First-principles data

When Au6Ba2PdSi in R-3m, rhombohedral is calculated with r2SCAN, the bulk modulus is 79 GPa.
When Mg3TcH7 in P63/mmc is calculated with r2SCAN, the bulk modulus is 66 GPa.
We ran r2SCAN on Ca2TiIr4Si3 in P-4m2 and found that its bulk modulus is 160 GPa.
We ran PBEsol on Al8Mo11N24Re in Amm2, orthorhombic and found that its bulk modulus is 282 GPa.